{"compound": "orpiment (As2S3)", "space_group": "P21/c", "system": "F on S's site, site 4e at 0.06 0.71 0.12", "method": "HSE", "(+1/0) CTL above the VBM [eV]": 1.38, "(+1/0) CTL below the CBM [eV]": 1.34, "(0/-1) CTL above the VBM [eV]": 2.05, "(0/-1) CTL below the CBM [eV]": 0.67}
{"compound": "rocksalt barium sulphide", "space_group": "No. 225", "system": "F_{S} defect", "method": "HSE", "(+1/0) CTL above the VBM [eV]": 3.08, "(+1/0) CTL below the CBM [eV]": 0.04}
{"compound": "amorphous Zr₁₈.₁₈Al₁₈.₁₈O₆₃.₆₄", "system": "Cᵢ defect, averaged over sites", "method": "r²SCAN", "remark": "the same calculation in HSE06 failed its lab check; a learned potential made the glass", "(+4/+3) CTL above the VBM [eV]": 2.69, "(+3/+2) CTL above the VBM [eV]": 1.07, "(+2/+1) CTL above the VBM [eV]": 2.64, "(+1/0) CTL above the VBM [eV]": 2.55, "(0/-1) CTL above the VBM [eV]": 2.72, "(-1/-2) CTL above the VBM [eV]": 2.78}
{"compound": "Ag2CdSiTe4", "space_group": "I-42m", "system": "In on Cd's site", "method": "r2SCAN+rVV10 with HSE06 band edges", "(+1/0) CTL above the VBM [eV]": 0.99, "(+1/0) CTL below the CBM [eV]": 0.12, "(0/-1) CTL above the VBM [eV]": 1.08, "(0/-1) CTL below the CBM [eV]": 0.03}
{"compound": "N2 O3 Zr3", "space_group": "No. 63", "system": "Ni_{Zr} defect, 4c lattice site at (0, 0.19, 0.25) in reduced coordinates", "method": "r2SCAN with HSE06 band edges", "(-2/-3) CTL above the VBM [eV]": 3.84, "(-2/-3) CTL below the CBM [eV]": 0.24, "(-3/-4) CTL above the VBM [eV]": 4.04, "(-3/-4) CTL below the CBM [eV]": 0.04}
{"compound": "rhodium sesquioxide(II)", "system": "F_{O} defect, 4c lattice site at (0, 0.55, 0.25) in reduced coordinates", "method": "DD-RSH-CAM", "(+1/0) CTL above the VBM [eV]": 1.98, "(+1/0) CTL below the CBM [eV]": 0.57}
{"compound": "cesium scandium molybdate", "space_group": "No. 164", "system": "Mg_{Sc} defect", "method": "DD-RSH-CAM", "remark": "further charges may be stable", "(0/-1) CTL above the VBM [eV]": 2.65, "(0/-1) CTL below the CBM [eV]": 4.97}
{"compound": "Hg3 Mg1 Se4", "space_group": "No. 215", "system": "Hg_{Se} defect", "method": "HSE", "(+2/+1) CTL above the VBM [eV]": 0.75, "(+2/+1) CTL below the CBM [eV]": 0.01, "(+1/0) CTL above the VBM [eV]": 0.77, "(+1/0) CTL below the CBM [eV]": 0.00}